Simulation summary

[DFT (r2SCAN)] FeAs2 [I4/mcm]: cell volume V = 171.5 Å³, number of atoms in the cell = 12, volume per atom = 14.30 Å³
[DFT (r2SCAN)] CaSe [P63/mmc]: cell volume V = 210.5 Å³, number of atoms in the cell = 8
[SevenNet-l3i5 (machine-learned potential)] LiNiO6Br [P312]: cell volume V (9 atoms) = 97.52 Å³
[DFT-PBEsol] In4AsSb3 [R3m]: cell volume V (hexagonal axes) = 1586 Å³, number of formula units Z = 6, volume per atom = 33.05 Å³
[DFT-PBEsol] Ca3Sc3Sn2TaO14 [P321]: cell volume V (Z = 1) = 318.3 Å³
[DFT (r2SCAN)] V6Ir3Rh [Amm2]: cell volume V (Z = 2) = 272.7 Å³
[DFT (r2SCAN)] Te-I: cell volume V = 108.4 Å³, number of atoms in the cell = 3
[r2SCAN+D3(BJ)] CeHI2 [P63/mmc]: cell volume V (Z = 2) = 231.4 Å³, volume per atom = 28.92 Å³